AcThB4C2 [R-3m], (10-14) facet by r²SCAN -> surface energy 1.40 J/m²
Ag4TeS5 [I4/m], (112) surface by r²SCAN -> surface energy 0.39 J/m²
Ta9Co8CuGa2Ge7 [I-4m2], (107) facet, no spin by r²SCAN (remark: may be polar) -> surface energy 2.59 J/m²
ScAg2InO4 [P-3m1], (10-10) surface, 5.6 Å film by MACE-MPA-0 (machine-learned potential) -> surface energy 0.62 J/m²
OsPS [P21/c], (001) surface by r²SCAN -> surface energy 1.49 J/m²
Y5PdIn4 [P4/mmm], (110) facet, 7.4 Å film by DFT-LDA (remark: doubtful: it includes the strain energy of another functional's geometry) -> surface energy 1.23 J/m²
BiTeF [R-3m], (01-12) facet by r²SCAN -> surface energy 0.27 J/m²
Ti3PtC2 [P63/mmc], (10-11) surface by r²SCAN -> surface energy 2.13 J/m²
ordered Hf0.75Ti0.25N [Cmmm], (021) facet by r²SCAN -> surface energy 1.59 J/m²
CrAsTe [Pca21], (100) facet, 12.6 Å film by r²SCAN -> surface energy 0.71 J/m²
A15 Nb3Ge, (221) facet by r²SCAN -> surface energy 2.07 J/m²
CrFe3Al2 [Cmmm], (021) facet, a half-occupied layer of Al termination above Fe by r²SCAN -> surface energy 2.37 J/m²
Zr4Ni3Ge [Pmm2], (001) surface, no spin by GGA-PBEsol -> surface energy 1.68 J/m²
Ti5Sn [P21/m], (010) facet by r²SCAN -> surface energy 1.77 J/m²
SrZnB2O5 [C2], (201) facet by r²SCAN -> surface energy 0.81 J/m²
AgGa(SeO4)2 [C2/m], (001) surface by r2SCAN+rVV10 (remark: may be polar) -> surface energy 1.09 J/m²
WTc [P42/mmc], (100) facet by r²SCAN -> surface energy 3.05 J/m²
Ba3GaSb3 [Pnma], (110) surface, ending in Ba over Sb, Ba (out of BaSb), Sb (out of BaSb), Ga, Ba, Sb, Ba, Sb, Ba, Sb and Ga by r2SCAN+rVV10 -> surface energy 0.58 J/m²
CuGa4AlTe8 [P-42m], (101) facet, 2 Te termination above 2 Ga by r2SCAN+rVV10 -> surface energy 0.53 J/m²
ordered Ga0.2Al0.8Sb [Imm2], (110) facet by r²SCAN -> surface energy 0.76 J/m²
Sr3ZnAs2O9 [P-3m1], (01-12) facet by r²SCAN -> surface energy 0.44 J/m²
Ag2Hg2CdTe4 [I-42m], (102) facet by r2SCAN+rVV10 -> surface energy 0.35 J/m²
parsonsite (Pb2UO2(PO4)2), (011) facet by r²SCAN -> surface energy 0.40 J/m²
LiTiSiO4 [P4122], (110) surface by r²SCAN -> surface energy 1.21 J/m²